{"formula": "tetragonal Cs2NpI5Br", "sg": "#107", "xc": "r2SCAN+U", "average Bader charge of Cs [e]": 0.87, "average Bader charge of Np [e]": 1.97, "average Bader charge of I [e]": -0.61, "average Bader charge of Br [e]": -0.65}
{"formula": "tetragonal ThCuPO", "sg": "#129", "xc": "r2SCAN meta-GGA", "average Bader charge of Th [e]": 2.43, "average Bader charge of Cu [e]": 0.19, "average Bader charge of P [e]": -1.26, "average Bader charge of O [e]": -1.37}
{"formula": "orthorhombic Li2PtTeO6", "sg": "#34", "xc": "r2SCAN meta-GGA", "average Bader charge of Li [e]": 0.91, "average Bader charge of Pt [e]": 1.67, "average Bader charge of Te [e]": 3.34, "average Bader charge of O [e]": -1.14}
{"formula": "cubic ScRhPtCu", "sg": "#216", "xc": "r2SCAN meta-GGA", "average Bader charge of Sc [e]": 1.64, "average Bader charge of Rh [e]": -0.65, "average Bader charge of Pt [e]": -1.13, "average Bader charge of Cu [e]": 0.14}
{"formula": "orthorhombic Sc6Co2Pd", "sg": "#71", "xc": "r2SCAN meta-GGA", "average Bader charge of Sc [e]": 1.15, "average Bader charge of Co [e]": -2.11, "average Bader charge of Pd [e]": -2.67}
{"formula": "rhombohedral CsK2Al3F12", "sg": "#166", "xc": "r2SCAN meta-GGA", "average Bader charge of Cs [e]": 0.92, "average Bader charge of K [e]": 0.93, "average Bader charge of Al [e]": 2.64, "average Bader charge of F [e]": -0.89}
{"formula": "rhombohedral K3NaTl4Br8", "sg": "#166", "xc": "r2SCAN+rVV10", "average Bader charge of K [e]": 0.83, "average Bader charge of Na [e]": 0.89, "average Bader charge of Tl [e]": 0.67, "average Bader charge of Br [e]": -0.76}
{"formula": "monoclinic Ba2EuPaO6", "sg": "#14", "xc": "r2SCAN meta-GGA", "average Bader charge of Ba [e]": 1.57, "average Bader charge of Eu [e]": 2.06, "average Bader charge of Pa [e]": 2.88, "average Bader charge of O [e]": -1.35}
{"formula": "tetragonal YCo2GeSi", "sg": "#107", "xc": "r2SCAN meta-GGA", "average Bader charge of Y [e]": 1.72, "average Bader charge of Co [e]": -0.50, "average Bader charge of Ge [e]": -0.62, "average Bader charge of Si [e]": -0.11}
{"formula": "monoclinic CsRb2CeCl6", "sg": "#14", "xc": "r2SCAN+U", "average Bader charge of Cs [e]": 0.88, "average Bader charge of Rb [e]": 0.88, "average Bader charge of Ce [e]": 2.10, "average Bader charge of Cl [e]": -0.79}
{"formula": "monoclinic LiTlMoCl6", "sg": "#5", "xc": "r2SCAN+U+rVV10", "average Bader charge of Li [e]": 0.91, "average Bader charge of Tl [e]": 0.81, "average Bader charge of Mo [e]": 2.00, "average Bader charge of Cl [e]": -0.62}
{"formula": "monoclinic Zr4Ir3Pd", "sg": "#6", "xc": "r2SCAN meta-GGA", "average Bader charge of Zr [e]": 1.69, "average Bader charge of Ir [e]": -1.83, "average Bader charge of Pd [e]": -1.27}
{"formula": "trigonal In2Sn2Bi", "sg": "#164", "xc": "r2SCAN+rVV10", "average Bader charge of In [e]": 0.09, "average Bader charge of Sn [e]": -0.04, "average Bader charge of Bi [e]": -0.11}
{"formula": "Co2AsTe2", "sg": "P63/mmc", "xc": "r2SCAN+rVV10", "average Bader charge of Co [e]": 0.12, "average Bader charge of As [e]": -0.21, "average Bader charge of Te [e]": -0.01}
{"formula": "KTiS2", "sg": "R3m", "xc": "r2SCAN meta-GGA", "average Bader charge of K [e]": 0.79, "average Bader charge of Ti [e]": 1.74, "average Bader charge of S [e]": -1.26}
{"formula": "monoclinic GaPSe2S2", "sg": "#5", "xc": "r2SCAN+rVV10", "average Bader charge of Ga [e]": 1.17, "average Bader charge of P [e]": 1.02, "average Bader charge of Se [e]": -0.38, "average Bader charge of S [e]": -0.71}
{"formula": "trigonal EuTiSbO6", "sg": "#149", "xc": "r2SCAN meta-GGA", "average Bader charge of Eu [e]": 2.23, "average Bader charge of Ti [e]": 2.36, "average Bader charge of Sb [e]": 3.07, "average Bader charge of O [e]": -1.28}
{"formula": "monoclinic NaAsS2", "sg": "#14", "xc": "r2SCAN meta-GGA", "average Bader charge of Na [e]": 0.87, "average Bader charge of As [e]": 0.86, "average Bader charge of S [e]": -0.86}
{"formula": "Nd3CuSnS7", "sg": "P63", "xc": "r2SCAN meta-GGA", "average Bader charge of Nd [e]": 1.98, "average Bader charge of Cu [e]": 0.39, "average Bader charge of Sn [e]": 1.61, "average Bader charge of S [e]": -1.13}
{"formula": "hexagonal VSi2", "xc": "r2SCAN meta-GGA", "average Bader charge of V [e]": 0.89, "average Bader charge of Si [e]": -0.44}
{"formula": "1T-NiTe2", "xc": "r2SCAN+rVV10", "average Bader charge of Ni [e]": 0.07, "average Bader charge of Te [e]": -0.03}
{"formula": "Sr3Ca4Sn3N2", "sg": "Cmmm", "xc": "r2SCAN meta-GGA", "average Bader charge of Sr [e]": 1.33, "average Bader charge of Ca [e]": 1.35, "average Bader charge of Sn [e]": -1.77, "average Bader charge of N [e]": -2.04}
{"formula": "monoclinic Sc2Pt2Ga", "sg": "#15", "xc": "r2SCAN meta-GGA", "average Bader charge of Sc [e]": 1.64, "average Bader charge of Pt [e]": -1.58, "average Bader charge of Ga [e]": -0.13}
{"formula": "orthorhombic Ca2Co2GeC", "sg": "#71", "xc": "r2SCAN meta-GGA", "average Bader charge of Ca [e]": 1.40, "average Bader charge of Co [e]": -0.35, "average Bader charge of Ge [e]": -0.69, "average Bader charge of C [e]": -1.41}